{"compound": "AsPt2Te", "space_group": "P-6m2", "method": "r2SCAN", "ε″ (interband, 0.5 eV)": 118, "ε″ (interband, 0.75 eV)": 53, "ε″ (interband, 1 eV)": 38, "ε″ (interband, 1.25 eV)": 31, "ε″ (interband, 1.5 eV)": 19, "ε″ (interband, 2 eV)": 17}
{"compound": "AgF6Rb2Tl", "space_group": "C2/m", "system": "[100] axis strained uniaxially by -1%", "method": "r2SCAN", "volume per atom [Å3/atom]": 18}
{"compound": "CrInMnS4", "space_group": "Imma", "system": "300 K", "method": "r2SCAN", "percentage ratio of third-order to harmonic forces under classical thermal sampling": 18, "percentage of the inverse lifetime of heat-carrying phonons due to four-phonon collisions": 6, "tunnelling contribution as a percentage of thermal conductivity": 2}
{"compound": "MnNa2S4Sn", "space_group": "C2", "method": "r2SCAN+rVV10", "E_f [eV per atom]": -1.0}
{"compound": "K2O7RaTa2", "space_group": "I4/mmm", "method": "r2SCAN", "NN Ta–O separation [Å]": 1.83, "NN K–O separation [Å]": 2.72, "NN Ra–O separation [Å]": 2.85}
{"compound": "1T-CCl2Sc2", "space_group": "P-3m1", "method": "r2SCAN+rVV10 shifted to the HSE06 gap", "long-wavelength limit of the optical refractive index n_∞": 2.59, "optical permittivity ε_opt": 6.71, "real part of the complex refractive index at 589 nm": 3.56, "birefringence Δn at long wavelengths": 0.291, "birefringence at 589 nm": 1.336, "absorption threshold for vertical transitions at α = 1 μm⁻¹ [eV]": 2.01}
{"compound": "CoMn2O4", "space_group": "P1", "method": "HSE06", "max abs(m) in Mn atomic spheres [Bohr magnetons]": 4.03, "max abs(m) in Co atomic spheres [Bohr magnetons]": 2.53}
{"compound": "film of hexagonal NbN (10-10) on NaTlO2 (10-14)", "method": "r2SCAN+rVV10", "remark": "this method failed a lab check: work of separation", "ideal work of separation (W_sep) [J/m^2]": 0.934}
{"compound": "Al4SbAs3", "space_group": "P-43m", "system": "(100) surface, ending in half a plane of SbAs over 2 Al", "method": "r2SCAN+rVV10", "surface energy [J/m^2]": 1.2}
{"compound": "KPt2Se3", "space_group": "R-3m", "method": "r2SCAN", "magnetization M [μ_B/atom]": 0.0}
{"compound": "Ir4NiY5", "space_group": "P4/mmm", "method": "PBEsol", "E_f [eV per atom]": -0.7}
{"compound": "Sc2SnTe4", "space_group": "C2/m", "method": "r2SCAN+rVV10 shifted to the HSE06 gap", "n (λ = 589 nm, E at 14° to c)": 4.20, "refractive index at 589 nm in a direction 11° from the a axis": 4.55, "refractive index n_b at 589 nm": 5.13}
{"compound": "MgCdGe2P4", "space_group": "I-4", "method": "r2SCAN with spin–orbit coupling", "intrinsic carrier density at 900 K [cm^-3]": 2.9e+15}
{"compound": "alpha-alumina", "system": "fluorine at the oxygen position paired with yttrium at the aluminum position (F_O–Y_Al)", "method": "HSE06", "magnetic moment (q = +1) [Bohr magnetons]": 0, "magnetic moment (q = -1) [Bohr magnetons]": 0}
{"compound": "Ba3Hf2Se7", "space_group": "I4/mmm", "method": "r2SCAN with spin–orbit coupling", "remark": "The undoped crystal's own electrons and holes change the coefficient by 10 μV/K or more up to 10¹⁸ per cm³ at 600 K and up to 10¹⁹ at 900 K, and the second set's often at heavier doping and lower temperature too. Those values, of which some even have their sign reversed, hang on the gap, and on giving electrons and holes the same relaxation time. r2SCAN usually makes a gap too narrow. HSE06 gives these bands a gap of 0.94 eV", "S (undoped, 300 K) [uV/K]": -634, "S (undoped, 600 K) [uV/K]": -425, "S (undoped, 900 K) [uV/K]": -309}
{"compound": "CaIrO3-type magnesium metagermanate", "system": "electron carriers", "method": "HSE06 with spin–orbit coupling", "peak thermoelectric power factor per relaxation time at 300 K [×10¹⁰ W/(m K² s)]": 2.3, "peak thermoelectric power factor per relaxation time at 600 K [×10¹⁰ W/(m K² s)]": 6.5, "peak thermoelectric power factor per relaxation time at 900 K [×10¹⁰ W/(m K² s)]": 12}
{"compound": "Sr4Bi2O9", "space_group": "P21/c", "system": "Sr vacancy, site 4e at 0.16 0.0 0.67", "method": "r2SCAN with HSE06 band edges", "trap level E_t − E_v (4+/3+) [eV]": 0.39, "trap depth E_c − E_t (4+/3+) [eV]": 1.97, "trap level E_t − E_v (3+/2+) [eV]": 1.03, "trap depth E_c − E_t (3+/2+) [eV]": 1.33, "trap level E_t − E_v (2+/+) [eV]": 1.21, "trap depth E_c − E_t (2+/+) [eV]": 1.15}
{"compound": "K6MgSi8", "space_group": "I-42m", "method": "r2SCAN", "magnetization M [μ_B/atom]": 0.0}
{"compound": "HfO4Zn2", "space_group": "C2/m", "system": "positive charge carriers (holes)", "method": "HSE06 with spin–orbit coupling", "peak thermoelectric power factor per relaxation time at 300 K [×10¹⁰ W/(m K² s)]": 16, "peak thermoelectric power factor per relaxation time at 600 K [×10¹⁰ W/(m K² s)]": 48, "peak thermoelectric power factor per relaxation time at 900 K [×10¹⁰ W/(m K² s)]": 71}
{"compound": "ordered NaBa1.5Ca2.5B3N6", "space_group": "P2/m", "method": "an estimate of Ce³⁺'s light (r2SCAN+U ΔSCF and a learned potential's force constants)", "predicted Stokes shift ΔS of the Ce³⁺ activator [eV]": 0.34, "estimated FWHM of each of the two Ce³⁺ emission bands at 300 K [meV]": 240}
{"compound": "sodium trihydrogen selenite (NaH3Se2O6)", "space_group": "P21/c", "method": "r2SCAN", "energy above the convex hull [meV/atom]": 0.0, "cohesive energy E_c [eV per atom]": 3.59, "mass per unit volume [g/cm3]": 3.24, "measured": "density = 3.2 g/cm³ (298 K, directly measured density)"}
{"compound": "Ba4IrBr3", "space_group": "P2/c", "method": "HSE06", "calculated band-gap energy [eV]": 0.0}
{"compound": "CoMo2Pt", "space_group": "Pmm2", "method": "r2SCAN", "calculated band-gap energy [eV]": 0.0}
{"compound": "Ca2MgSe3", "space_group": "Immm", "method": "r2SCAN", "B/G ratio": 1.51, "longitudinal elastic wave velocity (v_l) [km/s]": 5.18, "transverse speed of sound [km/s]": 3.07, "mean acoustic wave velocity [km/s]": 3.40, "T_Debye [K]": 350, "κ_min [W/(m·K)]": 0.75}